Computed values

| Formula | Symmetry | System | Theory | Remark | Result |
|---|---|---|---|---|---|
| magnesium orthovanadate (Mg3V2O8) | R-3m, no. 166 | temperature: 300, grain: 20, mass of: Mg, mass: 114.8 | Boltzmann equation in the hybrid HSE06, with Mg's mass set to 114.8 | - | HSE06 Boltzmann-transport mean phonon thermal conductivity at 300 K with mass substitution on one element 5.14 W/(m·K); lattice thermal conductivity along the most conductive direction at 300 K from the Boltzmann transport equation (HSE06, atomic mass of one element changed) 5.64 W/(m·K); phonon thermal conductivity κ_ph in the lowest-κ direction at 300 K, from the Boltzmann equation with the HSE06 hybrid functional and a modified mass for one element 4.90 W/(m·K); lattice thermal conductivity anisotropy ratio κ_max/κ_min at 300 K (BTE, HSE06, one element's mass changed) 1.15; mean lattice thermal conductivity κ_l at 300 K from HSE06 Boltzmann transport, with all elements monoisotopic and one assigned a different mass 5.23 W/(m·K); phonon ⟨Γ/ω⟩ at 300 K (HSE06, BTE, modified mass for one element) 2.93 % |
| YMoN3 | C2/c | temperature: 300, mass of: Mo, mass: 184.0 | Boltzmann equation in the hybrid HSE06, with Mo's mass set to 184 | - | HSE06 Boltzmann-transport mean phonon thermal conductivity at 300 K with mass substitution on one element 6.95 W/(m·K); lattice thermal conductivity along the most conductive direction at 300 K from the Boltzmann transport equation (HSE06, atomic mass of one element changed) 9.68 W/(m·K); phonon thermal conductivity κ_ph in the lowest-κ direction at 300 K, from the Boltzmann equation with the HSE06 hybrid functional and a modified mass for one element 5.02 W/(m·K); lattice thermal conductivity anisotropy ratio κ_max/κ_min at 300 K (BTE, HSE06, one element's mass changed) 1.93; mean lattice thermal conductivity κ_l at 300 K from HSE06 Boltzmann transport, with all elements monoisotopic and one assigned a different mass 7.05 W/(m·K); phonon ⟨Γ/ω⟩ at 300 K (HSE06, BTE, modified mass for one element) 1.75 % |
| ZnBeSe2 | I-42d | temperature: 300, mass of: Be, mass: 65.4 | Boltzmann equation in the hybrid HSE06, with Be's mass set to 65.4 | - | HSE06 Boltzmann-transport mean phonon thermal conductivity at 300 K with mass substitution on one element 18.33 W/(m·K); lattice thermal conductivity along the most conductive direction at 300 K from the Boltzmann transport equation (HSE06, atomic mass of one element changed) 18.61 W/(m·K); phonon thermal conductivity κ_ph in the lowest-κ direction at 300 K, from the Boltzmann equation with the HSE06 hybrid functional and a modified mass for one element 17.78 W/(m·K); lattice thermal conductivity anisotropy ratio κ_max/κ_min at 300 K (BTE, HSE06, one element's mass changed) 1.05; mean lattice thermal conductivity κ_l at 300 K from HSE06 Boltzmann transport, with all elements monoisotopic and one assigned a different mass 19.25 W/(m·K); phonon ⟨Γ/ω⟩ at 300 K (HSE06, BTE, modified mass for one element) 0.57 % |
| NiTeO4 | P2_1/c, no. 14 | temperature: 300, grain: 20, mass of: Te, mass: 72.6 | Boltzmann equation in the hybrid HSE06, with Te's mass set to 72.6 | without scattering by spins | HSE06 Boltzmann-transport mean phonon thermal conductivity at 300 K with mass substitution on one element 18.96 W/(m·K); lattice thermal conductivity along the most conductive direction at 300 K from the Boltzmann transport equation (HSE06, atomic mass of one element changed) 25.71 W/(m·K); phonon thermal conductivity κ_ph in the lowest-κ direction at 300 K, from the Boltzmann equation with the HSE06 hybrid functional and a modified mass for one element 15.32 W/(m·K); lattice thermal conductivity anisotropy ratio κ_max/κ_min at 300 K (BTE, HSE06, one element's mass changed) 1.68; mean lattice thermal conductivity κ_l at 300 K from HSE06 Boltzmann transport, with all elements monoisotopic and one assigned a different mass 19.34 W/(m·K); lattice thermal conductivity along the a axis at 300 K from the Boltzmann transport equation using HSE06, with the mass of one element altered 15.61 W/(m·K) |